Simulation summary

Task: estimate the r2SCAN+rVV10 result for MoO3·H2O (space group No. 4).
Answer: stabilisation energy of the polar phase relative to the non-polar reference 21.5 meV per atom and polarization switching barrier 21.5 meV per atom